DFT results

Calculations on the Zn 2p core level of CoIrZn6 (space group Pmm2) (reference: zinc, in space group 194) with r2SCAN yield a binding energy from the Fermi level of 1021.56 eV, a binding energy shift of -0.24 eV, an initial state part of the shift of -0.24 eV and a screening part of the shift of 0.01 eV. With r2SCAN, we obtain for the Te(3d) photoemission peak of lanthanum telluride La$_{3}$Te$_{4}$ (space group I$\bar{4}$3d) (reference: NiTe2, in space group 164) a binding energy from the Fermi level of 573.22 eV, a binding energy shift of 0.60 eV, an initial state part of the shift of -0.01 eV and a screening part of the shift of 0.61 eV. Calculations on the Au(4f) photoemission peak of scandium gold germanide ScAuGe (space group P6$_{3}$mc) (reference: gold, in space group 225) with r2SCAN yield a binding energy from the Fermi level of 85.75 eV, a binding energy shift of 1.75 eV, an initial state part of the shift of 1.70 eV and a screening part of the shift of 0.05 eV. With HSE06, we obtain for the Si 2p3/2 core level of β-ZrSi (space group Cmcm) a binding energy from the Fermi level of 99.23 eV. Calculations on the Sr(3d5/2) photoemission peak of strontium molybdenum oxide Sr$_{2}$MoO$_{4}$ (space group Immm) with r2SCAN+U (remark: The crystal has few states at the Fermi level, so the lifted electron may raise that level in the supercell, and the energy with it. In r2SCAN such crystals' lines lay up to 0.8 eV above those with the electron taken out) yield a binding energy from the Fermi level of 133.42 eV. Calculations on the Nb(3d) photoemission peak of Nb-Sn compound NbSn$_{2}$ (space group Fddd) (reference: niobium, in space group 229) with r2SCAN yield a binding energy from the Fermi level of 202.92 eV, a binding energy shift of 0.62 eV, an initial state part of the shift of 0.73 eV and a screening part of the shift of -0.10 eV. Calculations on the Ir(4f7/2) photoemission peak of iridium phosphide Ir$_{2}$P (space group Fm$\bar{3}$m) with HSE06 yield a binding energy from the Fermi level of 59.77 eV. With r2SCAN, we obtain for the C(1s) photoemission peak of Zr$_{8}$C$_{3}$N$_{2}$ (space group C2/m) (reference: graphite, in space group 194) a binding energy from the Fermi level of 281.99 eV, a binding energy shift of -2.41 eV, an initial state part of the shift of -1.16 eV and a screening part of the shift of -1.25 eV. With r2SCAN, we obtain for the P(2p) photoemission peak of lanthanum iridium phosphide LaIr$_{3}$P$_{2}$ (space group C2/m) (reference: CoP, in space group 62) a binding energy from the Fermi level of 129.81 eV, a binding energy shift of 0.31 eV, an initial state part of the shift of 0.13 eV and a screening part of the shift of 0.18 eV. With r2SCAN, we obtain for the Nb(3d) photoemission peak of D022 Pd$_{3}$Nb (reference: niobium, in space group 229) a binding energy from the Fermi level of 204.09 eV, a binding energy shift of 1.79 eV, an initial state part of the shift of 2.05 eV and a screening part of the shift of -0.26 eV. Calculations on the Ni 2p core level of NiTa3S6 (space group P6322) (reference: NiAl, in space group 221) with r2SCAN yield a binding energy from the Fermi level of 852.14 eV, a binding energy shift of -0.66 eV, an initial state part of the shift of 0.46 eV and a screening part of the shift of -1.12 eV. With r2SCAN, we obtain for the N 1s core level of TiTa3N4 (space group Pm-3m) (reference: TiN, in space group 225) a binding energy from the Fermi level of 398.17 eV, a binding energy shift of 1.00 eV, an initial state part of the shift of 1.04 eV and a screening part of the shift of -0.04 eV. With r2SCAN, we obtain for the V(2p) photoemission peak of MoPt2-type Pt$_{2}$V (space group Immm) (reference: vanadium, in space group 229) a binding energy from the Fermi level of 512.41 eV, a binding energy shift of 0.31 eV, an initial state part of the shift of 0.83 eV and a screening part of the shift of -0.52 eV. Calculations on the In(3d) photoemission peak of Ir-In compound IrIn$_{3}$ (space group Pnma) (reference: indium, in space group 139) with r2SCAN yield a binding energy from the Fermi level of 443.93 eV, a binding energy shift of 0.03 eV, an initial state part of the shift of -0.05 eV and a screening part of the shift of 0.08 eV. Calculations on the Y(3d5/2) photoemission peak of yttrium iridium silicide YIrSi (space group Pnma) with HSE06 yield a binding energy from the Fermi level of 154.58 eV. With r2SCAN, we obtain for the Te(3d) photoemission peak of titanium telluride Ti$_{3}$Te$_{4}$ (space group C2/m) (reference: NiTe2, in space group 164) a binding energy from the Fermi level of 572.57 eV, a binding energy shift of -0.05 eV, an initial state part of the shift of -0.60 eV and a screening part of the shift of 0.56 eV. Calculations on the Sn(3d) photoemission peak of copper tin sulfide Cu$_{3}$Sn$_{3}$S$_{8}$ (space group R$\bar{3}$m) (reference: white tin, in space group 141) with r2SCAN yield a binding energy from the Fermi level of 485.91 eV, a binding energy shift of 1.01 eV, an initial state part of the shift of 0.48 eV and a screening part of the shift of 0.52 eV. With HSE06, we obtain for the Pd 3d5/2 core level of YPd (space group Cmcm) a binding energy from the Fermi level of 334.43 eV. Calculations on the Si 2p3/2 core level of Nb5Si3 (space group I4/mcm) with HSE06 yield a binding energy from the Fermi level of 98.98 eV. Calculations on the Pt(4f) photoemission peak of platinum telluride PtTe (space group R$\bar{3}$m) (reference: platinum, in space group 225) with r2SCAN yield a binding energy from the Fermi level of 71.75 eV, a binding energy shift of 0.68 eV, an initial state part of the shift of -0.01 eV and a screening part of the shift of 0.68 eV.